Computed values

* LaCuGa (#187): r2SCAN La 5d PDOS per atom integrated over occupied states 2.1, centroid of the occupied La 5d PDOS (EF = 0) -2.31 eV, La 4f PDOS per atom integrated over occupied states 0.2, centroid of the occupied La 4f PDOS (EF = 0) -1.42 eV, Cu 3d PDOS per atom integrated over occupied states 9.7, centroid of the occupied Cu 3d PDOS (EF = 0) -3.15 eV